| crystal | space group | system | functional | δ_IS (Ru, rel. to Ru metal) [mm/s] | Ru quadrupole interaction eQV_zz [mm/s] | principal component of the electric field gradient at the ruthenium site [×10²¹ V/m²] | quadrupole asymmetry parameter for ruthenium |
|---|---|---|---|---|---|---|---|
| Y4RuSe2 | Cmcm, #63 | 99Ru Mössbauer spectroscopy | r²SCAN+rVV10 | 0.09 | -0.90 | -11.6 | 0.02 |
| CsK2RuCl8 | P2/m, #10 | 99Ru Mössbauer spectroscopy | r²SCAN+rVV10 | -0.39 | 1.60 | 20.6 | 0.05 |